Simulation summary

We ran AMSET without the carriers' screening of phonons (r²SCAN's bands fitted to HSE06's, with spin-orbit coupling) on MgCaS2 (R-3m) and found that its POP share of the total electron scattering rate at 600 K (pure crystal) is 98 %, its AMSET peak σS² along the most favourable axis divided by σS² along the least favourable axis at equal n-type doping and 600 K is 1.1, its peak n-type thermoelectric power factor S²σ at 600 K along the most favorable axis, from AMSET is 8.4 μW/(cm K²), its σ (AMSET, n_e = 10¹⁹ cm⁻³, T = 600 K) is 22 S/cm and its AMSET carrier mobility at an n-type doping level of 10¹⁹ cm⁻³ and T = 600 K is 13 cm²/Vs.